Computed values

At the r²SCAN with HSE06 band edges level, Br on Se's site in SrCuSeF (P4/nmm) (in the growth that favours it most) shows a formation energy at the VBM for charge state +1 of 0.46 eV, a formation energy at the VBM for charge state 0 of 2.85 eV and a formation energy at the VBM for charge state -1 of 4.53 eV. At the r²SCAN with HSE06 band edges level, a magnesium-for-yttrium substitution in M'-O4TaY (No. 13) (in the growth regime where the defect forms most readily) shows a formation energy at the VBM for charge state +3 of 0.38 eV, a formation energy at the VBM for charge state +2 of 0.84 eV, a formation energy at the VBM for charge state 0 of 2.38 eV and a formation energy at the VBM for charge state -1 of 3.33 eV. At the r²SCAN with HSE06 band edges level, interstitial P in KSi2P3 (C2/c) (in the growth that favours it most) shows a formation energy at the VBM for charge state +1 of 0.56 eV, a formation energy at the VBM for charge state 0 of 2.04 eV and a formation energy at the VBM for charge state -1 of 3.61 eV. At the r²SCAN+rVV10 with HSE06 band edges level, Te vacancy in AgZnInTe3 (Cm) (site 2a at 0.49 0 0.25, in the growth that favours it most) (remark: further charges may be stable) shows a formation energy at the VBM for charge state +2 of 1.91 eV, a formation energy at the VBM for charge state +1 of 2.04 eV and a formation energy at the VBM for charge state 0 of 1.96 eV. At the r²SCAN+rVV10 with HSE06 band edges level, N on As's site in GeSi2As3 (C2/m) (site 4i at 0.33 0 0.33, in the growth that favours it most) shows a formation energy at the VBM for charge state 0 of 1.80 eV. According to r²SCAN with HSE06 band edges, a thulium-for-copper substitution in Cu2HfSTe2 (No. 12) (4i site at (0.05, 0, 0.14), under the growth conditions most favorable for the defect) has a formation energy at the VBM for charge state +2 of 1.80 eV, a formation energy at the VBM for charge state +1 of 2.09 eV and a formation energy at the VBM for charge state 0 of 2.47 eV. At the r²SCAN+rVV10 with HSE06 band edges level, a nitrogen-for-tellurium substitution in CaSeSrTe (No. 160) (in the growth regime where the defect forms most readily) (remark: further charges may be stable) shows a formation energy at the VBM for charge state 0 of 2.37 eV and a formation energy at the VBM for charge state -1 of 3.03 eV. At the r²SCAN with HSE06 band edges level, Zr on Lu's site in SrLuCuS3 (Cmcm) (in the growth that favours it most) (remark: further charges may be stable) shows a formation energy at the VBM for charge state +1 of -1.21 eV, a formation energy at the VBM for charge state 0 of 0.43 eV and a formation energy at the VBM for charge state -1 of 3.12 eV.